First-principles data

Li₂In₂GeSe₆ (space group Cc, #9) by PBE+D3 => volume of the conventional unit cell 1106 Å³, number of atoms in the cell 44, volume per atom 25.14 Å³